{"compound": "MgCu2O4", "space_group": "Cmcm", "method": "r2SCAN", "magnitude of C_Q(Mg) [MHz]": 11.4, "highest nuclear quadrupole resonance frequency of magnesium [MHz]": 3.31}
{"compound": "C4H8Cl3GaO", "space_group": "P21/m", "method": "r2SCAN+rVV10", "magnitude of C_Q(O) [MHz]": 11.6, "highest nuclear quadrupole resonance frequency of oxygen [MHz]": 3.31}
{"compound": "KZn(O2)Cl3", "space_group": "P21/c", "method": "r2SCAN+rVV10", "magnitude of C_Q(Zn) [MHz]": 19.1, "highest nuclear quadrupole resonance frequency of zinc [MHz]": 5.25}
{"compound": "KSc2F7", "space_group": "Cmmm", "method": "r2SCAN", "magnitude of C_Q(Sc) [MHz]": 4.00, "highest nuclear quadrupole resonance frequency of scandium [MHz]": 0.850}
{"compound": "AlZnSc", "space_group": "P-6m2", "method": "r2SCAN", "magnitude of C_Q(Zn) [MHz]": 17.6, "highest nuclear quadrupole resonance frequency of zinc [MHz]": 5.28, "V_zz(Al) [×10²¹ V/m²]": 2.23, "EFG asymmetry parameter η at the Al site": 0.00, "magnitude of C_Q(Al) [MHz]": 7.89, "highest nuclear quadrupole resonance frequency of aluminum [MHz]": 2.37}
{"compound": "ZnSb2F8", "space_group": "C2/m", "method": "r2SCAN+rVV10", "magnitude of C_Q(Sb) [MHz]": 392, "highest nuclear quadrupole resonance frequency of antimony [MHz]": 117}
{"compound": "Al2Ir2Mn2TaHf", "space_group": "P-4m2", "method": "r2SCAN", "magnitude of C_Q(Ta) [MHz]": 86.1, "V_zz(Mn) [×10²¹ V/m²]": 1.62, "EFG asymmetry parameter η at the Mn site": 0.96, "magnitude of C_Q(Mn) [MHz]": 12.9, "highest nuclear quadrupole resonance frequency of manganese [MHz]": 3.44}
{"compound": "SrMg2Al9", "space_group": "R-3m", "method": "r2SCAN", "magnitude of C_Q(Mg) [MHz]": 0.248, "highest nuclear quadrupole resonance frequency of magnesium [MHz]": 0.074}
{"compound": "PtMnMgO6", "space_group": "P-31c", "method": "r2SCAN", "magnitude of C_Q(Mn) [MHz]": 9.39, "highest nuclear quadrupole resonance frequency of manganese [MHz]": 2.82, "V_zz(O) [×10²¹ V/m²]": 10.2, "EFG asymmetry parameter η at the O site": 0.16, "magnitude of C_Q(O) [MHz]": 6.28, "highest nuclear quadrupole resonance frequency of oxygen [MHz]": 1.88}
{"compound": "RbH2SI", "space_group": "Pmma", "method": "r2SCAN+rVV10", "magnitude of C_Q(H) [MHz]": 0.132, "highest nuclear quadrupole resonance frequency of hydrogen [MHz]": 0.104, "V_zz(S) [×10²¹ V/m²]": -19.7, "EFG asymmetry parameter η at the S site": 0.67, "magnitude of C_Q(S) [MHz]": 33.1, "highest nuclear quadrupole resonance frequency of sulfur [MHz]": 17.8}
{"compound": "Bi2BeCs4", "space_group": "R-3m", "method": "r2SCAN+rVV10", "magnitude of C_Q(Bi) [MHz]": 68.0, "highest nuclear quadrupole resonance frequency of bismuth [MHz]": 11.3}
{"compound": "Ir3RuHf4", "space_group": "I4/mmm", "method": "r2SCAN", "magnitude of C_Q(Hf) [MHz]": 718, "highest nuclear quadrupole resonance frequency of hafnium [MHz]": 138, "EFG asymmetry parameter η at the Ru site": 0.00}
{"compound": "AlCu3Sc4", "space_group": "P4/mmm", "method": "r2SCAN", "magnitude of C_Q(Al) [MHz]": 2.26, "highest nuclear quadrupole resonance frequency of aluminum [MHz]": 0.677}
{"compound": "Rh2Mg2Ca", "space_group": "P4/mbm", "method": "r2SCAN", "magnitude of C_Q(Mg) [MHz]": 4.12, "highest nuclear quadrupole resonance frequency of magnesium [MHz]": 1.14, "V_zz(Rh) [×10²¹ V/m²]": -9.38, "EFG asymmetry parameter η at the Rh site": 0.20}
{"compound": "Pt3NbTa2", "space_group": "Pmma", "method": "r2SCAN", "magnitude of C_Q(Nb) [MHz]": 23.1, "highest nuclear quadrupole resonance frequency of niobium [MHz]": 3.77}
{"compound": "AlGaF6", "space_group": "R-3", "method": "r2SCAN", "magnitude of C_Q(Al) [MHz]": 0.396, "highest nuclear quadrupole resonance frequency of aluminum [MHz]": 0.119, "V_zz(F) [×10²¹ V/m²]": 13.3, "EFG asymmetry parameter η at the F site": 0.18}
{"compound": "In2NbHf5", "space_group": "I4/mmm", "method": "r2SCAN", "magnitude of C_Q(In) [MHz]": 236, "highest nuclear quadrupole resonance frequency of indium [MHz]": 39.4}
{"compound": "HfCuRbTeS2", "space_group": "Cmcm", "method": "r2SCAN+rVV10", "magnitude of C_Q(Cu) [MHz]": 9.55, "highest nuclear quadrupole resonance frequency of copper [MHz]": 4.80, "V_zz(Hf) [×10²¹ V/m²]": 13.3, "EFG asymmetry parameter η at the Hf site": 0.45, "magnitude of C_Q(Hf) [MHz]": 1083, "highest nuclear quadrupole resonance frequency of hafnium [MHz]": 227}
{"compound": "Zn6RuNiSr2", "space_group": "R-3m", "method": "r2SCAN", "magnitude of C_Q(Ni) [MHz]": 1.39, "highest nuclear quadrupole resonance frequency of nickel [MHz]": 0.695, "V_zz(Ru) [×10²¹ V/m²]": 2.25, "EFG asymmetry parameter η at the Ru site": 0.00, "magnitude of C_Q(Ru) [MHz]": 25.0, "highest nuclear quadrupole resonance frequency of ruthenium [MHz]": 7.51}
{"compound": "MgCaGe", "space_group": "Pnma", "method": "r2SCAN", "magnitude of C_Q(Mg) [MHz]": 2.42, "highest nuclear quadrupole resonance frequency of magnesium [MHz]": 0.714, "V_zz(Ge) [×10²¹ V/m²]": 5.13, "EFG asymmetry parameter η at the Ge site": 0.16, "magnitude of C_Q(Ge) [MHz]": 24.3, "highest nuclear quadrupole resonance frequency of germanium [MHz]": 4.04}
{"compound": "RbAl(SO4)2 (rubidium aluminum sulfate)", "space_group": "P-3m1", "method": "r2SCAN", "magnitude of C_Q(Al) [MHz]": 1.32, "highest nuclear quadrupole resonance frequency of aluminum [MHz]": 0.395, "V_zz(S) [×10²¹ V/m²]": -3.99, "EFG asymmetry parameter η at the S site": 0.00, "magnitude of C_Q(S) [MHz]": 6.69, "highest nuclear quadrupole resonance frequency of sulfur [MHz]": 3.35}
{"compound": "Ga4Ir4Ba3", "space_group": "I-43m", "method": "r2SCAN", "magnitude of C_Q(Ga) [MHz]": 47.5, "highest nuclear quadrupole resonance frequency of gallium [MHz]": 23.7}
{"compound": "FeSrNaH6", "space_group": "F-43m", "method": "r2SCAN", "magnitude of C_Q(H) [MHz]": 0.060, "highest nuclear quadrupole resonance frequency of hydrogen [MHz]": 0.049}
{"compound": "Hf3Co2Pd", "space_group": "P4/mmm", "method": "r2SCAN", "magnitude of C_Q(Pd) [MHz]": 60.0, "highest nuclear quadrupole resonance frequency of palladium [MHz]": 18.0}
{"compound": "UBa2Li2O6", "space_group": "R-3m", "method": "r2SCAN", "magnitude of C_Q(Ba) [MHz]": 31.8, "highest nuclear quadrupole resonance frequency of barium [MHz]": 15.9, "V_zz(U) [×10²¹ V/m²]": -46.0, "EFG asymmetry parameter η at the U site": 0.00, "V_zz(O) [×10²¹ V/m²]": -0.90, "EFG asymmetry parameter η at the O site": 0.49}
{"compound": "MnLiKS2", "space_group": "I-4m2", "method": "r2SCAN", "magnitude of C_Q(Li) [MHz]": 0.0063, "highest nuclear quadrupole resonance frequency of lithium [MHz]": 0.0032, "V_zz(Mn) [×10²¹ V/m²]": 2.09, "EFG asymmetry parameter η at the Mn site": 0.00, "magnitude of C_Q(Mn) [MHz]": 16.7, "highest nuclear quadrupole resonance frequency of manganese [MHz]": 5.00}
{"compound": "Zn2SrBaSi2", "space_group": "P-3m1", "method": "r2SCAN", "magnitude of C_Q(Sr) [MHz]": 9.63, "highest nuclear quadrupole resonance frequency of strontium [MHz]": 1.61, "V_zz(Zn) [×10²¹ V/m²]": 11.6, "EFG asymmetry parameter η at the Zn site": 0.00, "magnitude of C_Q(Zn) [MHz]": 34.1, "highest nuclear quadrupole resonance frequency of zinc [MHz]": 10.2}
{"compound": "ZnCa2F6", "space_group": "P21/c", "method": "r2SCAN", "magnitude of C_Q(Zn) [MHz]": 8.13, "highest nuclear quadrupole resonance frequency of zinc [MHz]": 2.16}
{"compound": "KInP2O7", "space_group": "P21/c", "method": "r2SCAN", "magnitude of C_Q(In) [MHz]": 56.8, "highest nuclear quadrupole resonance frequency of indium [MHz]": 9.40}
{"compound": "V2MgO5", "space_group": "Cmcm", "method": "r2SCAN+U", "magnitude of C_Q(V) [MHz]": 9.90, "highest nuclear quadrupole resonance frequency of vanadium [MHz]": 2.12}
{"compound": "Ba8As4Br3Cl", "space_group": "R-3m", "method": "r2SCAN+rVV10", "magnitude of C_Q(Cl) [MHz]": 2.15, "highest nuclear quadrupole resonance frequency of chlorine [MHz]": 1.08}
{"compound": "V4Cu2CaBa4F28", "space_group": "C2", "method": "r2SCAN+U", "magnitude of C_Q(Cu) [MHz]": 86.3, "highest nuclear quadrupole resonance frequency of copper [MHz]": 43.8}